Calculated properties

1. tetragonal TlSe: r²SCAN electronic permittivity by r2SCAN 10.72; vs experiment: electronic permittivity 12
2. K2Cu2ZrTe4 [Fmm2]: r²SCAN electronic permittivity by r2SCAN 8.78
3. ZnGeTeO6 [P312]: r²SCAN electronic permittivity by r2SCAN 3.90
4. α'-Sr2SiO4 [Pnma]: r²SCAN electronic permittivity by r2SCAN 3.10
5. MgSc8(SH)6Se2S8 [C2]: r²SCAN electronic permittivity by r2SCAN 5.25